Crystal, Theory, Remark, Result
orthorhombic MoO3(100)/rhombohedral Bi2Te3(0001), r2SCAN+rVV10 with HSE06 band edges, -, ΔEv (MoO3 relative to Bi2Te3) -2.50 eV
P21/m TiS3(001) on Fm-3m PbTe(100), r2SCAN+rVV10 with HSE06 band edges, -, ΔEv (TiS3 relative to PbTe) -0.603 eV; ΔEc (TiS3 relative to PbTe) 0.0984 eV
hexagonal GdInO3(11-20)/tetragonal CuInS2(101), r2SCAN+rVV10 with HSE06 band edges, 4f levels left out, ΔEv (GdInO3 relative to CuInS2) -1.95 eV; ΔEc (GdInO3 relative to CuInS2) 0.403 eV
wurtz-kesterite Ag2ZnSiS4(010)/tetragonal Sr2TiO4(110), r2SCAN+rVV10 with HSE06 band edges, -, ΔEv (Ag2ZnSiS4 relative to Sr2TiO4) 1.13 eV; ΔEc (Ag2ZnSiS4 relative to Sr2TiO4) 0.57 eV